Calculated properties

SiO₂ (silicon dioxide) (C222₁), V_O center, 8c site (0.16, 0.22, 0.95), most favorable growth conditions for this defect by r²SCAN with HSE06 band edges (remark: further charges may be stable; From another starting structure this defect rearranged the whole cell, so a lower form exists, its energies are upper limits, and its levels may be wrong) -> formation energy with the Fermi level at midgap 1.10 eV
manganese gold telluride (MnAuTe₂) (R-3m) by r²SCAN + spin-orbit coupling -> μ_orb of Mn (spins ∥ c) 0.058 μB
HfTaN (P4/nmm) by r²SCAN -> bulk modulus B0 236 GPa
lead cadmium tin sulfide (Pb₃CdSn₂S₆) (C2/m) by PBEsol -> minimum optical phonon frequency ω_min at the Γ point (imaginary modes negative) 33.39 1/cm
Ba₂CaB₂SeS₅ (Cm) by SevenNet-l3i5+D3(BJ) (machine-learned potential) -> isotropic shear modulus μ (Hill approximation) 15.51 GPa, polycrystalline Young's modulus (Hill) 41.42 GPa, frequency of the highest optical mode at Γ in the computed cell 869.4 1/cm, formation energy referenced to the C2/m phases of Ba₂CaB₂S₆ and Ba₂CaB₂Se₆ -1.852 meV per atom, Poisson's ratio from the Hill-averaged bulk and shear moduli 0.335, longitudinal wave velocity of the polycrystalline aggregate 4.160 km/s
Mg₃SeS₂ (Cmcm) by WC -> formation energy referenced to the P63/mmc phases of MgSe and MgS 8.985 meV per atom
Mo(111)/1L-GaSe junction by r²SCAN+rVV10 -> work of adhesion W_adh for rigid separation 1.733 J/m², monolayer–substrate separation 1.877 angstrom, contact work function 3.999 eV, vacuum-level shift ΔE_vac upon sheet adsorption 0.327 eV
HgCd2Te3 (Cc), at 300 K by r²SCAN+rVV10 -> κph ∥ a 0.89 W m⁻¹ K⁻¹, lattice thermal conductivity κl in the b direction 0.80 W m⁻¹ K⁻¹, c-axis phonon thermal conductivity kph 0.92 W m⁻¹ K⁻¹
Sc3Ag2Zn (P4/mmm) by r²SCAN -> imaginary part of the dielectric constant due to interband transitions at 0.5 eV 71, imaginary part of the dielectric constant due to interband transitions at 0.75 eV 25, imaginary part of the dielectric constant due to interband transitions at 1 eV 15, imaginary part of the dielectric constant due to interband transitions at 1.25 eV 14, imaginary part of the dielectric constant due to interband transitions at 1.5 eV 13, imaginary part of the dielectric constant due to interband transitions at 2 eV 8.9
Cu₂VO₃(PO₄) (Cm) by r²SCAN -> C46 21.3 GPa
Zr3SiN (Cmcm) by r²SCAN -> atomic volume 16.6 Å^3/atom
intermetallic Sr₂CuGa₃Al₄ (P-4m2) by r²SCAN -> Fermi-level density of states 0.28 per eV per atom